r2SCAN+D3(BJ) predicts that PdGeS₄ in P1̄ has a unit cell volume of 114.3 Å³ and a number of formula units Z of 1. r2SCAN+rVV10 predicts that 1T-SnS₂ has a unit cell volume of 69.05 Å³ and a number of atoms in the cell of 3.